Calculated properties

Crystal, Symmetry, System, Theory, Remark, Calculated band gap [eV], experimental value
LiF, -, -, HSE06@PBE, -, 11.44, band gap = 13.6 eV (NaCl structure)
Au4P2S6, C2, -, DFT-HSE06, -, 1.69, -
Ca4SmO10B3, Cm, -, DFT-HSE06, 4f levels left out, 6.16, -
Ge2I3Br, R-3m, -, r2SCAN+rVV10, -, 2.00, -
IrRh2Co3, Cm, +4.5% shear strain between [010] and [001], DFT (LDA), -, 0.00, -
Cd3LaTlSe5, P3m1, -, evGW0, -, 1.73, -
LiRbCs2S2, P21/m, -, DFT-r2SCAN, -, 2.65, -
argutite (GeO2), -, -, HSE06@PBE, -, 3.42, band gap = 4.68 eV (rutile)